Calculated properties

When As2CaCo4 (space group P42/mnm) is calculated with DFT-PBEsol, the unit cell volume is 185.8 Å³ and the number of atoms in the cell is 14.
We ran DFT-PBEsol on body-centered cubic Ag and found that its cell volume V is 33.52 Å³ and its number of atoms in the cell is 2.
We ran r2SCAN+SOC on Mo3Pt (space group P2/m) and found that its unit-cell volume is 62.03 Å³ and its number of atoms in the cell is 4.
When BaSi2 (space group P6/mmm) is calculated with DFT-PBEsol, the unit cell volume is 73.03 Å³ and the number of atoms in the cell is 3.
We ran GAM on GaIrS (space group Pmn21) and found that its cell volume (6 atoms) is 103.7 Å³.
When MoNi5 (space group P-62m) is calculated with DFT (r2SCAN), the volume of the unit cell is 67.08 Å³ and the number of formula units Z is 1.
When PbSe6TiZr (space group R3) is calculated with rVV10, the conventional cell volume (hexagonal axes, Z = 3) is 703.5 Å³ and the volume per atom is 26.06 Å³.
We ran PET-OMat-S (machine-learned potential) on BaTaS3 (space group P63/mmc) and found that its unit cell volume is 243.3 Å³ and its number of formula units Z is 2.
When SeZn (space group P42/mnm) is calculated with DFT-PBEsol, the cell volume V (Z = 4) is 188.9 Å³ and the volume per atom is 23.62 Å³.
When Al3As4In (space group P3m1) is calculated with GFN1-xTB (tight binding), the unit cell volume is 182.0 Å³ and the number of formula units Z is 1.
We ran DFT (r2SCAN) on AlB2-type HfB2 (space group P6/mmm) and found that its volume of the unit cell is 29.64 Å³ and its number of formula units Z is 1.
We ran PET-OMat-S (machine-learned potential) on HgIn2LaSi (space group I4mm) and found that its cell volume V (10 atoms) is 255.9 Å³ and its volume per atom is 25.59 Å³.
When SSb2Se2 (space group C2/m) is calculated with rev-vdW-DF2, the cell volume V is 260.7 Å³, the number of atoms in the cell is 10 and the volume per atom is 26.07 Å³.
When KLiTe (space group P4/nmm) is calculated with DFT-PBEsol, the unit cell volume is 174.7 Å³ and the number of formula units Z is 2.
When InTe2 (space group P63/mmc) is calculated with r2SCAN+D3(BJ), the unit cell volume is 181.1 Å³, the number of formula units Z is 2 and the volume per atom is 30.18 Å³.
We ran PET-OMat-S (machine-learned potential) on Mn2MoN (space group R-3m) (remark: not the ground state) and found that its volume of the conventional unit cell (hexagonal axes) is 135.3 Å³ and its number of formula units Z is 3.
We ran PET-OMat-S (machine-learned potential) on Mn2NiS2Se (space group P3m1) and found that its conventional cell volume is 93.14 Å³ and its number of atoms in the cell is 6.
When Co3Nb2Ru7 (space group Pm) is calculated with SevenNet-0 (machine-learned potential), the unit cell volume (Z = 1) is 166.3 Å³.
When tolovkite (IrSSb) is calculated with DFT (r2SCAN), the volume of the conventional unit cell (12 atoms) is 224.0 Å³ and the volume per atom is 18.67 Å³.
When AlAsMg2N4 (space group P1) is calculated with DFT (r2SCAN), the volume of the conventional unit cell (16 atoms) is 184.6 Å³ and the volume per atom is 11.54 Å³.
We ran hybrid DFT (HSE06) on CaCo2Pb2 (space group I4/mmm) and found that its cell volume V (10 atoms) is 211.1 Å³ and its volume per atom is 21.11 Å³.
We ran DFT-PBE on α-Bi and found that its conventional cell volume (hexagonal axes, 6 atoms) is 221.0 Å³.
When Cs2O3Te (space group P321) is calculated with DFT (r2SCAN), the unit cell volume (12 atoms) is 319.6 Å³ and the volume per atom is 26.63 Å³.
We ran MACE-MPA-0 (machine-learned potential) on Ba3O9SrTa2 (space group P-3m1) and found that its unit cell volume is 241.6 Å³, its number of formula units Z is 1 and its volume per atom is 16.10 Å³.
We ran r2SCAN+rVV10 on CsAg2NbS4 (space group I-42m) and found that its cell volume V (Z = 2) is 414.9 Å³.
When HfN2OZr (space group Cm) is calculated with MACE-MPA-0+D3(BJ) (machine-learned potential), the unit cell volume (Z = 6) is 359.1 Å³.
When GeSi2Sn3 (space group I-4m2) is calculated with DFT (LDA), the unit cell volume is 326.0 Å³, the number of formula units Z is 2 and the volume per atom is 27.17 Å³.
When ScSi3 (space group Pmma) is calculated with DFT (r2SCAN), the volume of the unit cell is 610.6 Å³, the number of atoms in the cell is 32 and the volume per atom is 19.08 Å³.
When Br3Cl3Hg4I2 (space group Fmm2) is calculated with rVV10, the volume of the unit cell is 1592 Å³ and the number of formula units Z is 4.
We ran DFT-PBE on AlGeLa3 (space group Pm-3m) and found that its unit-cell volume is 187.5 Å³ and its number of formula units Z is 1.
When monoclinic Ga2S3 (space group Cc) is calculated with PET-MAD-S 1.6 (machine-learned potential), the unit cell volume is 438.1 Å³, the number of formula units Z is 4 and the volume per atom is 21.90 Å³.
When FeGeO4Tl (space group P213) is calculated with PBE+U, the unit cell volume is 543.2 Å³ and the number of formula units Z is 4.